DFT results

r²SCAN with hybrid band edges gives a film of a-Al0.9In0.1O1.29N0.14 on GaN (remark: a learned potential made the glass) a hole barrier height of 0.916 eV. r²SCAN with HSE06 band edges gives SbTi on amorphous HfO2 (remark: a learned potential made the glass; doubtful) an EF − Ev at the interface of 3.98 eV. r²SCAN+rVV10 with HSE06 band edges predicts that fcc Cu (110) on a sillenite Bi12GeO20 (110) substrate (remark: this method failed a lab check: a barrier's change between two metals on one substrate) has an EF − Ev at the interface of 2.32 eV. r²SCAN+rVV10 with HSE06 band edges predicts that rhombohedral Ti5Al2C3 (0001) on a hexagonal PbI2 (0001) [4H polytype] substrate (remark: this method failed a lab check: a barrier's change between two metals on one substrate) has an EF − Ev at the interface of 1.16 eV.